At the r2SCANh level, SrCa3La2Sb2O12 (#1) shows a total magnetization per formula unit of 0.00 μB.
According to r²SCAN, KAg3Se2 (Fd-3m) has a total magnetization per formula unit of 0.00 μB.
At the r2SCAN+rVV10 level, Co6CuAg (#25) (remark: another spin order may be lower) shows a total magnetization per formula unit of 11.36 μB.
At the r²SCAN level, Mo3RuB3 (#63) (remark: the magnetic order is undecided) shows a total magnetization per formula unit of 0.00 μB.
According to r2SCAN+rVV10, AlTeI (Pnma) has a total magnetization per formula unit of 0.00 μB.
According to r²SCAN, Fe6CoRhPt (#164) has a total magnetization per formula unit of 21.27 μB.
According to PBE0, pyrite-type RhSe2 (Pa-3) has a total magnetization per formula unit of 0.8 μB.
At the PBEsol level, Mn3Co3Al5Ge (#35) (remark: another spin order may be lower) shows a total magnetization per formula unit of 6.36 μB.
According to HSE06, La2(CN2)3 (#12) has a total magnetization per formula unit of 0.00 μB.
According to PBEsol, LaIrSbO6 (P312) has a total magnetization per formula unit of 1.00 μB.
At the r2SCAN+U+rVV10 level, TiSbCO5 (#14) shows a total magnetization per formula unit of 0.00 μB.
At the r2SCAN+U level, MgInVO4 (P4122) shows a total magnetization per formula unit of 0.00 μB.
At the r²SCAN level, Ga3SiCN3 (Pm) shows a total magnetization per formula unit of 0.00 μB.
According to r2SCAN+rVV10, AsOBr (#11) has a total magnetization per formula unit of 0.00 μB.
According to r2SCAN+rVV10, SiS2OF6 (#1) has a total magnetization per formula unit of 0.00 μB.
According to r²SCAN, MnFe3Co2Ni2 (#38) (remark: another spin order may be lower) has a total magnetization per formula unit of 16.12 μB.